DFT results

## Fe1 La4 Si1 [P-1]
r²SCAN results
lanthanum 5d occupation number per atom: 2.3
La 5d-band center vs. E_F (occupied states): -1.40 eV
lanthanum 4f occupation number per atom: 0.1
La 4f-band center vs. E_F (occupied states): -1.07 eV
iron 3d occupation number per atom: 6.7
Fe 3d-band center vs. E_F (occupied states): -2.22 eV

## Yb3Pd2Ga9 [Immm]
r²SCAN results
ytterbium 5d occupation number per atom: 1.9
Yb 5d-band center vs. E_F (occupied states): -3.77 eV
ytterbium 4f occupation number per atom: 13.7
Yb 4f-band center vs. E_F (occupied states): -0.28 eV
palladium 4d occupation number per atom: 9.2
Pd 4d-band center vs. E_F (occupied states): -3.51 eV

## Co6 Ge2 Zr3 [Im-3m]
r²SCAN results
zirconium 4d occupation number per atom: 3.2
Zr 4d-band center vs. E_F (occupied states): -2.26 eV
cobalt 3d occupation number per atom: 7.8
Co 3d-band center vs. E_F (occupied states): -2.58 eV
germanium 4s occupation number per atom: 1.4
Ge 4s-band center vs. E_F (occupied states): -9.82 eV

## As1 Cl6 Cu1 K2 [C2]
r2SCAN+rVV10 results
arsenic 4p occupation number per atom: 2.2
chlorine 3p occupation number per atom: 5.5
band center ε_3p − E_VBM of occupied Cl states: -3.84 eV

## La4 N1 Ni2 [C2/m]
r²SCAN results
nitrogen 2p occupation number per atom: 3.9
N 2p-band center vs. E_F (occupied states): -3.00 eV

## Br3 Y1 [R-3]
r2SCAN+rVV10 results
yttrium 4d occupation number per atom: 1.7
bromine 4p occupation number per atom: 5.4
band center ε_4p − E_VBM of occupied Br states: -1.28 eV

## Ca2 Ga1 In3 Pt2 [Cm]
r²SCAN results
platinum 5d occupation number per atom: 9.1
Pt 5d-band center vs. E_F (occupied states): -3.41 eV
indium 5s occupation number per atom: 1.2
In 5s-band center vs. E_F (occupied states): -5.79 eV
indium 5p occupation number per atom: 2.4
In 5p-band center vs. E_F (occupied states): -2.95 eV

## Cu1 Sn2 Sr1 [Cmcm]
r²SCAN results
copper 3d occupation number per atom: 9.8
Cu 3d-band center vs. E_F (occupied states): -3.29 eV
tin 5s occupation number per atom: 1.6
Sn 5s-band center vs. E_F (occupied states): -7.44 eV
tin 5p occupation number per atom: 3.2
Sn 5p-band center vs. E_F (occupied states): -2.61 eV